First-principles data

At the CAM-B3LYP level, KGdTe₂ [No. 166] (remark: other calculations of this phase find no net moment) shows a net magnetic moment per formula unit of 7.0 μB.